Calculated properties

compound  symmetry  case  theory  remark  result
Cd5SeTe4  I-4  -  r2SCAN+rVV10  -  volume 33 Å³/atom
Nb4Au  Fmmm  -  r²SCAN  -  average net Bader charge per Nb atom 0.20 e; average net Bader charge per Au atom -0.82 e
Lu2Si2O7  C2/m  -  r2SCAN with HSE06 band edges  -  p-type doping limit above the VBM 1.46 eV; EC − EF at the n-type dopability limit 0.75 eV
Ba2TiO4  P21/c  N on O's site, site 4e at 0.28 0.01 0.57, in the growth that favours it most  r2SCAN with HSE06 band edges  further charges may be stable  formation energy at the VBM for charge state +3 -3.19 eV; formation energy at the VBM for charge state +2 -1.93 eV; formation energy at the VBM for charge state 0 1.92 eV; formation energy at the VBM for charge state -1 4.46 eV
Ca2La4Bi3N2  I4/mmm  -  r2SCAN+rVV10  -  free-carrier plasma energy without interband screening 1.85 eV; smallest principal Drude plasma energy ħω_p 0.72 eV; lowest plasmon energy 0.71 eV; width of the transparency window above the plasmon 0.31 eV; solar absorptivity of the opaque material 66 %; visible light transmittance of a 10 nm film 44 %
Zn4SSe3  P-43m  at p = 4 GPa  r²SCAN  -  computed band gap 2.2 eV
Sc4Pd3Al  P4/mmm  -  r²SCAN  -  orbital-resolved DOS at EF for Sc 3d (eV⁻¹ per Sc atom) 0.71; orbital-resolved DOS at EF for Pd 4d (eV⁻¹ per Pd atom) 0.21; orbital-resolved DOS at EF for Al 3p (eV⁻¹ per Al atom) 0.29
CuMg2GaSe4  I-42m  Mn_Mg, growth conditions giving the lowest defect formation energy  r2SCAN with HSE06 band edges  -  formation energy at the VBM for charge state -1 2.65 eV
Cu3Hg2Ga3Ge4Te16  P-4  -  r²SCAN  -  volume 31 Å³/atom
Sc2TeS2  Immm  -  r2SCAN+rVV10  -  percentage lattice strain Δa/a at 1% volume dilatation 0.30; per cent change in b-axis length for a unit-cell volume change of 1 per cent 0.19; percentage lattice strain Δc/c at 1% volume dilatation 0.51
PdNb2S4Se2  C2/m  -  rVV10  -  density of electronic states g(E) within roughly 0.4 eV on either side of the Fermi level 0.190 states/eV per atom
n = 3 Ruddlesden–Popper Sr4Ti3O10  -  -  r²SCAN  -  Pugh's ductility index (B/G) 1.64; longitudinal acoustic velocity 7.63 km s⁻¹; transverse sound velocity 4.42 km s⁻¹; average sound speed v_avg 4.91 km s⁻¹; Debye temperature (ΘD) 628 K; minimum lattice thermal conductivity 1.7 W/(m K)
Co4Rh3  I4/mmm  -  r²SCAN  -  formation energy from the elements 0.0 eV/atom
BaPd2SnBi  P21/m  -  r2SCAN+rVV10  -  bandwidth of hyperbolic dispersion 0.00 eV; interband ε2 averaged over 800–2500 nm 32
Cu2Al3(11-20) surface  P-3m1  slab thickness = 4.1 Å  CHGNet 0.3.0 (machine-learned potential)  -  surface energy γ 0.8 J m-2
Zn2GaPN4  I-4  at 300 K  r²SCAN  -  frequency at which the normalised accumulated lattice thermal conductivity for 100 nm crystallites reaches 50% 108 cm⁻¹; frequency at which the normalised accumulated lattice thermal conductivity for 100 nm crystallites reaches 90% 183 cm⁻¹
Mn2ZnGa  P4/mmm  -  r²SCAN  metallic, and in good metals electrons carry most of the heat  Pugh's ductility index (B/G) 1.58; longitudinal acoustic velocity 4.83 km s⁻¹; transverse sound velocity 2.83 km s⁻¹; average sound speed v_avg 3.14 km s⁻¹; Debye temperature (ΘD) 385 K; minimum lattice thermal conductivity 0.99 W/(m K)
ScPd3Cu2  Cmmm  -  r²SCAN  -  free-carrier plasma energy without interband screening 3.40 eV; smallest principal Drude plasma energy ħω_p 2.85 eV; plasmonic figure of merit −ε′/ε″ at 633 nm 0.16; solar absorptivity of the opaque material 40 %; visible light transmittance of a 10 nm film 25 %; bandwidth of hyperbolic dispersion 0.00 eV
La2Cu2Ga(111) surface  Cmmm  -  r²SCAN  -  WF 2.8 eV
MgZn4O5  P3m1  -  r²SCAN  -  average net Bader charge per Mg atom 1.73 e; average net Bader charge per Zn atom 1.28 e; average net Bader charge per O atom -1.37 e
C18H18N8Pd  P-1  -  r2SCAN+rVV10  -  Pd 4d PDOS per atom integrated over occupied states 8.6; occupied Pd 4d band centre relative to the VBM -1.97 eV; C 2p PDOS per atom integrated over occupied states 2.7; occupied C 2p band centre relative to the VBM -5.25 eV; N 2p PDOS per atom integrated over occupied states 3.5; occupied N 2p band centre relative to the VBM -4.35 eV
Ba2YNpS6  P21/c  -  HSE06  -  computed lowest direct bandgap 1.79 eV
orthorhombic lanthanum tantalate  -  -1% uniaxial deformation along [010]  r²SCAN  -  strain energy per atom 0.508 meV atom⁻¹; stress along the uniaxial loading direction (positive for tension) -1.199 GPa
ScTiB4  Immm  -  SevenNet-l3i5 (machine-learned potential)  without LO-TO splitting  highest optical phonon frequency at Γ 749 cm⁻¹
orthorhombic CaVO3  -  -  r2SCAN+rVV10  -  formation energy from the elements -3.1 eV/atom
ferberite (FeWO4)  P2/c  -  Meep, on r2SCAN+U with the gap of HSE06  -  extinction ratio of the wire grid at 365 nm 2.0 dB; wire-grid polarizer transmittance at 365 nm 93 %
Fm-3m HfN(100) contact on R-3 BaSnF6(10-10)  -  -  r2SCAN+rVV10 with HSE06 band edges  this method failed a lab check: a barrier's change between two metals on one substrate  Ec − EF at the interface 0.210 eV; EF − Ev at the interface 7.54 eV
non-crystalline LaAlO (atomic ratio La:Al:O = 20:20:60)  -  Y_La  HSE06  this method missed its lab check; a learned potential made the glass; only 2 of 6 sites gave a value  trap level σ over sites (vertical transition +1 → 0, energies from Ev) 0.74 eV
La2NiIr4Sb3  P-4m2  -  r²SCAN  -  volume 21 Å³/atom
Sr2InAlSe5  Cmc21  -  r2SCAN+rVV10  -  conduction-band density-of-states effective mass 0.33 m_e; conduction band effective density of states Nc at 300 K 4.7e+18 cm^-3; energy separation to the next conduction band 0.27 eV; mh* 1.8 m_e; m*_DOS,h 2.7 m_e; effective density of states in the valence band at 300 K 1.1e+20 cm^-3
Ba4FePu3O12  P-1  -  r2SCAN+U  -  μ_Fe 4.01 μ_B
Cu2AsPO7  Cm  -  r2SCAN+U  -  Néel transition temperature 33 K; MFA critical temperature Tc 54 K; Weiss temperature θW -48 K; magnon bandwidth 30 meV; spin-wave velocity along the fastest direction 16 km s⁻¹; minimum spin-wave velocity 1.3 km s⁻¹